First-principles data

Compound & Space group & System & Functional & Remark & Result \\
\hline
Ni4CuLa5Sr5O20 & P1 & - & r2SCAN+U & - & states at the Fermi level per eV per atom of its element (Sr 4d) 0.001; states at the Fermi level per eV per atom of its element (La 5d) 0.002; states at the Fermi level per eV per atom of its element (La 4f) 0.001; states at the Fermi level per eV per atom of its element (Cu 3d) 0.033; states at the Fermi level per eV per atom of its element (Ni 3d) 0.033; states at the Fermi level per eV per atom of its element (O 2p) 0.017 \\
Pd6RhNi & P4/mmm & - & r2SCAN+SOC & - & orbital moments (spins along c, Ni) 0.101 μB; orbital moments (spins along c, Rh) 0.092 μB; orbital moments (spins along a, Ni) 0.080 μB; orbital moments (spins along a, Rh) 0.096 μB \\
Mg4GeSe5 & I4/m & (001) plane strained biaxially by +1.5%, remaining dimensions unchanged & LDA & - & energy relative to the unstrained cell 4.549 meV/atom; mean in-plane stress, positive in tension 2.419 GPa \\
gamma-dicalcium silicate & Pnma & Li replacing Ca, Wyck. 4a, frac. coords. 0 0 0 & DD-RSH-CAM & further charges may be stable & zero phonon line (electron capture at charge 0) 5.47 eV; relaxation energy (electron capture at charge 0) 1.61 eV; mean phonon energy (electron capture at charge 0) 76 meV; lower bound on the Huang Rhys factor (electron capture at charge 0) 21.2; classical barrier to nonradiative capture (electron capture at charge 0) 2.31 eV; emission peak if radiative (electron capture at charge 0) 3.86 eV \\
InNb3Ti & C2/m & - & r2SCAN & - & mean Bader basin volume (Ti) 12.2 Å³; mean Bader basin volume (Nb) 19.5 Å³; mean Bader basin volume (In) 21.8 Å³ \\
NaNiIO6 & P312 & - & r2SCAN & signs depend on the cell's orientation & Pockels coefficient (r22) -0.93 pm/V; Pockels coefficient (r41) 0.05 pm/V \\
Al2ScN3 & Pmn21 & - & r2SCAN & - & shear modulus 106 GPa; Young's modulus 268 GPa \\
Al2SrC2 & P63/mmc & - & HSE06 & - & calculated band gap 1.56 eV \\